Formula, Symmetry, Method, Result
Ce2Co15Ga2, R-3m, r²SCAN, energy above the hull (EAH) 94 meV per atom; cohesive energy (E_coh) 4.52 eV/atom; total DOS at the Fermi energy 0.71 per eV per atom; bare linear specific-heat coefficient γ_b 31.9 mJ/(mol K²); calculated density 8.74 g/cm³
Sc2NH2, P-3m1, r²SCAN, energy above the hull (EAH) 5 meV per atom; cohesive energy (E_coh) 4.82 eV/atom; total DOS at the Fermi energy 0.30 per eV per atom; bare linear specific-heat coefficient γ_b 3.55 mJ/(mol K²); calculated density 3.58 g/cm³
monoclinic Nb2NiSe4S2, "C2/m, no. 12", r²SCAN+rVV10, energy above the hull (EAH) 22 meV per atom; cohesive energy (E_coh) 4.79 eV/atom; total DOS at the Fermi energy 0.16 per eV per atom; bare linear specific-heat coefficient γ_b 3.51 mJ/(mol K²); calculated density 5.58 g/cm³
hexagonal BaGa2Sn3 intermetallic, "P6/mmm, no. 191", r²SCAN, energy above the hull (EAH) 193 meV per atom; cohesive energy (E_coh) 3.11 eV/atom; total DOS at the Fermi energy 0.42 per eV per atom; bare linear specific-heat coefficient γ_b 6.00 mJ/(mol K²); calculated density 6.19 g/cm³; formation enthalpy with spin-orbit coupling -0.191 eV/atom
BaIr2P2, C2/c, r²SCAN, energy above the hull (EAH) 0.0 meV per atom; cohesive energy (E_coh) 5.62 eV/atom; total DOS at the Fermi energy 0.26 per eV per atom; bare linear specific-heat coefficient γ_b 3.05 mJ/(mol K²); calculated density 9.70 g/cm³; formation enthalpy with spin-orbit coupling -0.997 eV/atom
monoclinic calcium nickel germanide (Ca3Ni2Ge4), "C2/m, no. 12", r²SCAN, energy above the hull (EAH) 40 meV per atom; cohesive energy (E_coh) 4.06 eV/atom; total DOS at the Fermi energy 0.48 per eV per atom; bare linear specific-heat coefficient γ_b 10.26 mJ/(mol K²); calculated density 4.96 g/cm³
LaRh6Ge3As, P-6m2, r²SCAN, energy above the hull (EAH) 8 meV per atom; cohesive energy (E_coh) 5.42 eV/atom; total DOS at the Fermi energy 0.31 per eV per atom; bare linear specific-heat coefficient γ_b 8.0 mJ/(mol K²); calculated density 10.03 g/cm³
orthorhombic lanthanum tin arsenide (La2SnAs), "Cmcm, no. 63", r²SCAN+rVV10, energy above the hull (EAH) 20 meV per atom; cohesive energy (E_coh) 5.11 eV/atom; total DOS at the Fermi energy 0.50 per eV per atom; bare linear specific-heat coefficient γ_b 4.76 mJ/(mol K²); calculated density 6.35 g/cm³; formation enthalpy with spin-orbit coupling -1.372 eV/atom
tetragonal HfTiMoZn intermetallic, "P4mm, no. 99", r²SCAN, energy above the hull (EAH) 14 meV per atom; cohesive energy (E_coh) 4.73 eV/atom; total DOS at the Fermi energy 0.85 per eV per atom; bare linear specific-heat coefficient γ_b 8.04 mJ/(mol K²); calculated density 9.49 g/cm³; formation enthalpy with spin-orbit coupling -0.195 eV/atom
LaFe3Ge2, P63/mmc, r²SCAN, energy above the hull (EAH) 32 meV per atom; cohesive energy (E_coh) 4.66 eV/atom; total DOS at the Fermi energy 0.54 per eV per atom; bare linear specific-heat coefficient γ_b 7.56 mJ/(mol K²); calculated density 7.24 g/cm³
cubic Ba2Au intermetallic, "Fm-3m, no. 225", r²SCAN, energy above the hull (EAH) 38 meV per atom; cohesive energy (E_coh) 3.02 eV/atom; total DOS at the Fermi energy 1.20 per eV per atom; bare linear specific-heat coefficient γ_b 8.46 mJ/(mol K²); calculated density 6.28 g/cm³; formation enthalpy with spin-orbit coupling -0.533 eV/atom
monoclinic La3Ni2In4 intermetallic, "C2/m, no. 12", r²SCAN, energy above the hull (EAH) 62 meV per atom; cohesive energy (E_coh) 3.93 eV/atom; total DOS at the Fermi energy 0.43 per eV per atom; bare linear specific-heat coefficient γ_b 9.00 mJ/(mol K²); calculated density 7.28 g/cm³
Ca2Ni4RhGe3, P-4m2, r²SCAN, energy above the hull (EAH) 89 meV per atom; cohesive energy (E_coh) 4.44 eV/atom; total DOS at the Fermi energy 0.80 per eV per atom; bare linear specific-heat coefficient γ_b 18.9 mJ/(mol K²); calculated density 6.62 g/cm³
Sr5Cu4, P63/mcm, r²SCAN, energy above the hull (EAH) 207 meV per atom; cohesive energy (E_coh) 2.59 eV/atom; total DOS at the Fermi energy 0.73 per eV per atom; bare linear specific-heat coefficient γ_b 15.57 mJ/(mol K²); calculated density 4.13 g/cm³
tetragonal Ta4MnCo intermetallic, "I422, no. 97", r²SCAN, energy above the hull (EAH) 81 meV per atom; cohesive energy (E_coh) 6.68 eV/atom; total DOS at the Fermi energy 0.89 per eV per atom; bare linear specific-heat coefficient γ_b 12.60 mJ/(mol K²); calculated density 14.67 g/cm³; formation enthalpy with spin-orbit coupling -0.067 eV/atom
cubic strontium titanium tantalum oxide (Sr4Ti3TaO12), "Im-3m, no. 229", r²SCAN+U, energy above the hull (EAH) 3 meV per atom; total DOS at the Fermi energy 0.15 per eV per atom; bare linear specific-heat coefficient γ_b 7.2 mJ/(mol K²); calculated density 5.85 g/cm³; formation enthalpy with spin-orbit coupling -3.427 eV/atom
triclinic Pd4GaSn2 intermetallic, "P1, no. 1", r²SCAN, energy above the hull (EAH) 86 meV per atom; cohesive energy (E_coh) 4.16 eV/atom; total DOS at the Fermi energy 0.29 per eV per atom; bare linear specific-heat coefficient γ_b 4.83 mJ/(mol K²); calculated density 10.09 g/cm³; formation enthalpy with spin-orbit coupling -0.472 eV/atom
Mg2Zr3Rh3, P63/mcm, r²SCAN, energy above the hull (EAH) 11 meV per atom; cohesive energy (E_coh) 5.25 eV/atom; total DOS at the Fermi energy 0.75 per eV per atom; bare linear specific-heat coefficient γ_b 14.16 mJ/(mol K²); calculated density 7.24 g/cm³
rhombohedral Sc4Co2PdZn intermetallic, "R-3m, no. 166", r²SCAN, energy above the hull (EAH) 47 meV per atom; cohesive energy (E_coh) 4.35 eV/atom; total DOS at the Fermi energy 0.51 per eV per atom; bare linear specific-heat coefficient γ_b 9.68 mJ/(mol K²); calculated density 5.74 g/cm³
Au2SiBi, R-3m, r²SCAN, energy above the hull (EAH) 94 meV per atom; cohesive energy (E_coh) 3.37 eV/atom; total DOS at the Fermi energy 0.39 per eV per atom; bare linear specific-heat coefficient γ_b 3.68 mJ/(mol K²); calculated density 12.41 g/cm³; formation enthalpy with spin-orbit coupling 0.087 eV/atom
monoclinic Y4PdPt3 intermetallic, "Pm, no. 6", r²SCAN, energy above the hull (EAH) 0.0 meV per atom; cohesive energy (E_coh) 5.95 eV/atom; total DOS at the Fermi energy 0.58 per eV per atom; bare linear specific-heat coefficient γ_b 11.04 mJ/(mol K²); calculated density 9.84 g/cm³; formation enthalpy with spin-orbit coupling -1.227 eV/atom
orthorhombic Sc5Sn2Bi2 intermetallic, "Cmce, no. 64", r²SCAN, energy above the hull (EAH) 1 meV per atom; cohesive energy (E_coh) 4.26 eV/atom; total DOS at the Fermi energy 0.61 per eV per atom; bare linear specific-heat coefficient γ_b 12.96 mJ/(mol K²); calculated density 6.55 g/cm³; formation enthalpy with spin-orbit coupling -0.776 eV/atom
monoclinic Mo2Ga2Al7 intermetallic, "C2/m, no. 12", r²SCAN, energy above the hull (EAH) 91 meV per atom; cohesive energy (E_coh) 4.00 eV/atom; total DOS at the Fermi energy 0.26 per eV per atom; bare linear specific-heat coefficient γ_b 6.7 mJ/(mol K²); calculated density 4.92 g/cm³
NbFe4B2, Cmmm, r²SCAN, energy above the hull (EAH) 74 meV per atom; cohesive energy (E_coh) 5.63 eV/atom; total DOS at the Fermi energy 0.36 per eV per atom; bare linear specific-heat coefficient γ_b 5.95 mJ/(mol K²); calculated density 7.59 g/cm³